Compound, Theory, Mass per unit volume [g/cm^3], Signed distance to the hull of all other phases (positive above) [meV atom⁻¹], Cohesive energy [eV per atom]
LT-hafnium molybdate, r2SCAN+rVV10, 4.25, 38, 6.31